First-principles data

r2SCAN predicts that NdPdSb (space group P63/mmc) has a 5d orbital population per Nd atom (occupied states) of 2.1, a centroid of the occupied Nd 5d PDOS (EF = 0) of -2.90 eV, a 4d orbital population per Pd atom (occupied states) of 9.4, a centroid of the occupied Pd 4d PDOS (EF = 0) of -3.47 eV, a 5s orbital population per Sb atom (occupied states) of 1.5 and a centroid of the occupied Sb 5s PDOS (EF = 0) of -10.24 eV.
r2SCAN gives LaGdS2 (space group R-3m) a 5d orbital population per La atom (occupied states) of 2.2, a 4f orbital population per La atom (occupied states) of 0.2, a centroid of the occupied La 4f PDOS (EF = 0) of -2.44 eV, a 5d orbital population per Gd atom (occupied states) of 2.1, a 4f orbital population per Gd atom (occupied states) of 7.1 and a centroid of the occupied Gd 4f PDOS (EF = 0) of -6.02 eV.
r2SCAN+rVV10 gives MnSnO4 (space group P21/c) a density ρ of 6.23 g cm⁻³, a signed distance to the hull of all other phases (positive above) of 54 meV atom⁻¹ and a cohesive energy of 4.99 eV per atom.
r2SCAN predicts that Mg2Ir2In (space group Immm) has an intraband plasma frequency of 3.93 eV, a vF,rms of 5.88 ×10⁵ m/s, a resistivity–mean free path product (ρλ) of 21.0 ×10⁻¹⁶ Ω m², a smallest intraband plasma frequency of 2.49 eV, a maximum plasma energy ħω_p of 5.12 eV and a product of bulk resistivity and mean free path (ρ0λ) along the optimal axis of 15.3 ×10⁻¹⁶ Ω m².
r2SCAN+rVV10 gives Y3Sc3RuBi2 (space group P-62m) an EFG tensor eigenvalue Vzz for Y of -4.61 ×10²¹ V/m², a quadrupole asymmetry parameter for yttrium of 0.31, an EFG tensor eigenvalue Vzz for Sc of 2.41 ×10²¹ V/m², a quadrupole asymmetry parameter for scandium of 0.38, a magnitude of the Sc quadrupole coupling constant of 12.8 MHz and a Sc NQR frequency ν_NQR (highest line) of 2.71 MHz.
r2SCAN+rVV10 gives C16H22N4NiO10S2 (space group P-1) an onset of opposite-spin states below the top of the valence band of 0.11 eV and an energy of the other spin channel's band edge above the conduction band minimum of 0.00 eV.
HSE06 predicts that La2ZnPdO6 (space group P21/c) has a theoretical energy gap of 2.9 eV.
PBEsol predicts that the (110) surface of Tl4InBr5 (space group I4/m) (22.0 Å film) has a surface electron affinity of 3.2 eV.
r2SCAN with spin–orbit coupling predicts that chalcopyrite ZnSnN2 (remark: The undoped crystal's own electrons and holes change the coefficient by 10 μV/K or more up to 10¹⁹ per cm³ at 600 K and up to 10²⁰ at 900 K, and the second set's often at heavier doping and lower temperature too. Those values, of which some even have their sign reversed, hang on the gap, and on giving electrons and holes the same relaxation time. r2SCAN usually makes a gap too narrow. HSE06 gives these bands a gap of 1.18 eV) has a Seebeck coefficient along a at zero doping and T = 300 K of -515 μV/K, a Seebeck coefficient along a at zero doping and T = 600 K of -226 μV/K, a Seebeck coefficient along a at zero doping and T = 900 K of -143 μV/K, a c-axis Seebeck coefficient αc (undoped, T = 300 K) of -510 μV/K, a c-axis Seebeck coefficient αc (undoped, T = 600 K) of -223 μV/K and a c-axis Seebeck coefficient αc (undoped, T = 900 K) of -140 μV/K.
HSE06 gives a titanium-for-silicon substitution (Ti_Si) in NaSiO glass (atomic ratio Na:Si:O = 22.2:22.2:55.6) (remark: this method missed its lab check; a learned potential made the glass; HSE06 spreads holes too much in silica; often inside a band) a 1σ site-to-site variation in the vertical trap level above EV, charge state change 0 to -1 of 0.07 eV.
In the lab, Cr (Im-3m) shows an ordered moment of 0.6 μB (for Cr, bulk). LDA gives bcc Cr a Cr spin magnetic moment ms of 0.00 Bohr magnetons.
r2SCAN+rVV10 gives TaPdTe4 (space group Cm) (-0.5% isotropic strain within the (100) plane) a maximum first-shell bond length around palladium of 3.167 Å and a strain component in the direction normal to (100) of 0.646 %.
Measurements on SiO2 (P3221) find a shear modulus of 45 GPa (quartz) and a Young's modulus of 76 GPa (quartz, single crystal, whisker, tensile along whisker axis). r2SCAN+rVV10 gives quartz (SiO2) (space group P3221) a rigidity modulus of 45 GPa and an E-modulus of 100 GPa.
PBEsol predicts that NiAuIn4 (space group P4/mmm) has a DOS near EF (about ±0.2 eV) of 0.364 states/eV per atom.
r2SCAN+rVV10 gives La2ZnSnBi3 (space group P-4m2) a K0 of 56 GPa.
r2SCAN+rVV10 predicts that CuSbSe2 (space group Pm) has an absorption cross section per unit volume of a small sphere in water from 400 to 700 nm of 12 μm²/μm³ and an absorption cross section per unit volume of a small sphere in water from 700 to 1350 nm of 3.6 μm²/μm³.